r2SCAN meta-GGA predicts that BaAu2F8 (I-4) (remark: signs depend on the cell's orientation) has an ionic contribution to the Pockels coefficient r51 of 0.60 pm/V, an ionic contribution to the Pockels coefficient r63 of 0.75 pm/V, an ionic contribution to the Pockels coefficient r13 of 0.44 pm/V and an ionic contribution to the Pockels coefficient r41 of 0.07 pm/V. r2SCAN+rVV10 predicts that P63/mmc Zr2InN(0001) on Fm-3m ScB12(111) has a W_sep of 6.03 J m-2, a shortest distance across the interface of 2.23 angstrom and a work function difference (Zr2InN minus ScB12) of -1.39 eV. HSE06+D3 gives L12 Mn3Ir (Pm-3m) a net magnetic moment μ of 1.03 μB/atom. r2SCAN meta-GGA predicts that a (100)-oriented surface of orthorhombic BeSiP2 (Pca21) has a specific surface energy of 1.36 J m-2. r2SCAN+U gives triclinic KNp6O18 (P1) an enthalpy of formation of -2.88 eV per atom. r2SCAN meta-GGA predicts that tetragonal MgTaRu2 (P4/mmm) has a g(EF) of 0.49 per eV per atom. r2SCAN meta-GGA predicts that orthorhombic Sc2TaCo2 (Immm) has an average Co spin magnetic moment within the atomic sphere of 0.43 μB. r2SCAN shifted to the HSE06 gap gives tetragonal Mg4Sb2O (I4/mmm) a theoretical onset–gap separation (E_onset − E_gap) of 1.34 eV, an absorption threshold for vertical transitions at α = 10 μm⁻¹ of 2.49 eV, a direct contribution to the absorption coefficient at 589 nm of 2.6 per μm and an ideal solar cell efficiency for a 0.5 μm thick absorber with direct absorption only of 5.5 %. HSE06 hybrid DFT gives cubic ZrZn7 (Fm-3m) an enthalpy of formation of -0.05 eV per atom. r2SCAN meta-GGA predicts that tetragonal RaSrPdO2F2 (I4mm) has a visible light transmittance of a 10 nm film of 86 %, a hyperbolic bandwidth of 0.44 eV and a mean imaginary dielectric constant ε₂ due to interband transitions at wavelengths of 800 to 2500 nm of 1.2. r2SCAN meta-GGA gives CuCoZrS4 (Imma) a zz component of the Cu electric-field-gradient tensor in its principal axis system of -2.98 ×10²¹ V/m², an EFG asymmetry parameter η at the Cu site of 0.98, an unsigned quadrupole coupling constant (QCC) of Cu of 15.8 MHz, a highest nuclear quadrupole resonance frequency of copper of 9.10 MHz, a zz component of the Co electric-field-gradient tensor in its principal axis system of -1.31 ×10²¹ V/m² and an EFG asymmetry parameter η at the Co site of 0.13. HSE06 hybrid DFT predicts that tetragonal CeIrSi (I41md) has an enthalpy of formation of -1.06 eV per atom. r2SCAN+rVV10 gives tetragonal ThSnN (P4/nmm) a ρ of 8.82 g/cm³, an energy relative to competing phases of -93 meV/atom, an energy of cohesion of 6.27 eV per atom and a N(EF) of 0.22 per eV per atom. r2SCAN meta-GGA predicts that TiMnB4 (P6/mmm) has a logarithmic derivative of the magnetic moment with respect to volume of 1.19 and a bulk modulus under hydrostatic loading of 227 GPa. HSE06 hybrid DFT predicts that Cs2TiSe3 (Cmcm) (-2% biaxial strain in the (010) plane) (remark: without LO-TO splitting) has a highest phonon wavenumber at q = 0 (without LO–TO splitting) of 358 cm-1. HSE06 + SOC gives mobile holes (h⁺) in rhombohedral Sn3GeTe4 (R3m) a Seebeck coefficient at 900 K and a carrier concentration of 1e+18 cm⁻³ of 121 μV/K, a Seebeck coefficient at 900 K and a carrier concentration of 1e+19 cm⁻³ of 234 μV/K, a Seebeck coefficient at 900 K and a carrier concentration of 1e+20 cm⁻³ of 215 μV/K and a Seebeck coefficient at 900 K and a carrier concentration of 1e+21 cm⁻³ of 89 μV/K. r2SCAN+U+rVV10 gives trigonal KCaCrCl6 (P-31c) a site-projected magnetic moment of Cr of 2.75 μB. r2SCAN meta-GGA gives hexagonal NiPt5 (P-62m) a net magnetic moment μ of 0.48 μB/atom. r2SCAN meta-GGA gives MnCoRuGa (F-43m) a Mn 3d PDOS per atom integrated over occupied states of 5.6, a barycentre of the filled part of the Mn 3d band referenced to the Fermi energy of -2.54 eV, a Co 3d PDOS per atom integrated over occupied states of 7.9, a barycentre of the filled part of the Co 3d band referenced to the Fermi energy of -1.83 eV, a Ru 4d PDOS per atom integrated over occupied states of 7.5 and a barycentre of the filled part of the Ru 4d band referenced to the Fermi energy of -2.46 eV. r2SCAN meta-GGA gives Mg15V (P-6m2) a logarithmic derivative of the magnetic moment with respect to volume of 0.25 and a bulk modulus under hydrostatic loading of 42.1 GPa. r2SCAN+U gives orthorhombic PbMn3(PO4)3 (Imma) a zz component of the Pb electric-field-gradient tensor in its principal axis system of 4.42 ×10²¹ V/m² and an EFG asymmetry parameter η at the Pb site of 0.13. r2SCAN meta-GGA predicts that rhombohedral Mg3MoO6 (R3) has an enthalpy of formation of -2.64 eV per atom. r2SCAN meta-GGA gives Na3Ce2ThS6 (C2/m) a net magnetic moment μ of 0.00 μB/atom. r2SCAN+U gives orthorhombic FeZr2F11 (Ibam) (remark: has imaginary modes; without LO-TO splitting) a highest phonon wavenumber at q = 0 (without LO–TO splitting) of 689 cm-1. r2SCAN+rVV10 gives ThNI (P4/nmm) a shear modulus of 29.1 GPa, a Young's modulus of elasticity of 69.9 GPa, a transverse contraction ratio of 0.20, a ρ of 7.92 g/cm³, a bulk modulus under hydrostatic loading of 26.3 GPa and a universal anisotropy index A^U of 4.3. r2SCAN, for the best-conducting or the mean polarisation gives PrIrSb (Pnma) (remark: above a zero of ε1 at 1.52 eV that is too damped to count) a lowest plasmon energy (best-conducting or mean polarization) of 15.56 eV. r2SCAN+U predicts that Tl2Ra2Ca2Cu3O10 (Imm2) (remark: Two compounds that might be among its lowest competing phases, Tl7Ra8Ca8Cu12O39 (structure by analogy, space group I4/mmm, with 74 atoms in its primitive cell) and Tl5Ra6Ca6Cu9O29 (structure by analogy, space group P4/mmm, with 55 atoms in its primitive cell), went uncalculated, so the energy above the hull may be too low) has an energy above the convex hull of 16 meV/atom. r2SCAN+U gives triclinic Tl3UI7 (P1) a Tl 6s PDOS per atom integrated over occupied states of 2.0, an occupied Tl 6s band centre relative to the VBM of -3.98 eV, a Tl 6p PDOS per atom integrated over occupied states of 0.9, a U 6d PDOS per atom integrated over occupied states of 2.3, a U 5f PDOS per atom integrated over occupied states of 2.8 and an occupied U 5f band centre relative to the VBM of -1.01 eV. r2SCAN meta-GGA gives a neutral H interstitial in ScPbIO6 (P312) (27-atom cell, from the pure elements) (remark: doubtful) a defect formation enthalpy ΔHf of -0.15 eV. BEEF-vdW gives trigonal Sn2TiO4 (P-3m1) a hole eff. mass (directional harmonic avg.) of 1.853 m₀. r2SCAN+U gives monoclinic MnV4O12 (C2) a mass-specific isochoric heat capacity at 298 K of 0.668 kJ/(kg K). r2SCAN meta-GGA gives monoclinic Ca8MgPd2 (C2/m) an unsigned quadrupole coupling constant (QCC) of Pd of 36.7 MHz and a highest nuclear quadrupole resonance frequency of palladium of 10.7 MHz.